Computed values

When a randomly substituted solid solution of Ir<sub>0.5</sub>V<sub>0.5</sub>O<sub>2</sub> [P4<sub>2</sub>/mnm] is calculated with r²SCAN+U, the volume per atom is 10.3 Å3/atom.